DFT results

According to r2SCAN meta-GGA, Ho2Au2In (P4/mbm, tetragonal) has a superconducting energy gap in the absence of 4f moments of 0.11 meV, a relative width of the SC gap distribution (4f moments ignored) of 96 %, a London penetration depth in the absence of 4f moments of 60 nm, a superconducting coherence length without 4f magnetic moments of 580 nm, a γ (with electron-phonon mass enhancement) of 11 mJ/(K² mol of formula units) and an electronic density of states N(E_F) for both spin directions of 0.63 per eV per atom.